Computed values

| compound | space group | theory | shortest distance from Ag to its first shell of neighbours [Å] | longest distance from Ag to its first shell of neighbours [Å] |
|---|---|---|---|---|
| monoclinic ZnAg2SiO4 | No. 7 | DFT (r2SCAN) | 2.325 | 2.528 |